Simulation summary

AgCuF6 (R-3, no. 148), biaxially strained by -1.2% in the (11-20) plane
functional: SevenNet-0 (machine-learned potential)
remark: without LO-TO splitting
top zone-centre optical mode: 408 cm⁻¹

V2WC2 (Cmc21, no. 36)
functional: SevenNet-l3i5 (machine-learned potential)
remark: without LO-TO splitting
top zone-centre optical mode: 601 cm⁻¹

ZrAs2O6F2 (P-3m1, no. 164)
functional: rVV10
remark: without LO-TO splitting
top zone-centre optical mode: 951 cm⁻¹

Sc2PbZrO6 (R3, no. 146)
functional: PBEsol
remark: without LO-TO splitting
top zone-centre optical mode: 659 cm⁻¹